- AcLaO2Te (I4mm, No. 107): DFT (r2SCAN) V/N 23.6 Å3/atom
- Hf2Ga/AlGaN2 (0001) stack: DFT (r2SCAN) interface energy per unit area -0.96 J m-2
- amorphous Zn60Sn40 oxide: r2SCAN+rVV10 (remark: a learned potential made the glass) harmonic vibrational heat capacity per unit mass at 500 K 0.497 kJ/(kg K), harmonic vibrational heat capacity per unit mass at 600 K 0.512 kJ/(kg K)
- cobalt chromate (112) (Cmcm, No. 63), terminated by O over O: r2SCAN+U magnetic moment within the atomic spheres of the uppermost Co atoms 2.50 Bohr magnetons